Calculated properties

SrSc2S4 (Pnma), temperature: 300
functional: r2SCAN
LTC in the direction of easiest heat flow at 300 K from the phonon Boltzmann equation at the r2SCAN level: 5.85 W/m-K
isotopically pure average lattice thermal conductivity at 300 K (r2SCAN, BTE): 3.79 W/m-K
four-phonon scattering fraction for heat-carrying modes at 300 K from the Boltzmann transport equation with r2SCAN: 5 %
κ-weighted median phonon MFP (r2SCAN, BTE, 300 K): 22.4 nm

CuZn2GaS4 (Pmn21), temperature: 300
functional: r2SCAN
LTC in the direction of easiest heat flow at 300 K from the phonon Boltzmann equation at the r2SCAN level: 15.92 W/m-K
κ_lat along the lowest-conductivity axis (T = 300 K, BTE, r²SCAN): 15.53 W/m-K
κL,max/κL,min at 300 K (r2SCAN, BTE): 1.03
isotopically pure average lattice thermal conductivity at 300 K (r2SCAN, BTE): 15.90 W/m-K
average phonon broadening relative to mode frequency at 300 K from the BTE with the r2SCAN functional: 2.4 %
fractional contribution of intermode tunnelling to κph at T = 300 K from the phonon Boltzmann equation in r2SCAN: 1 %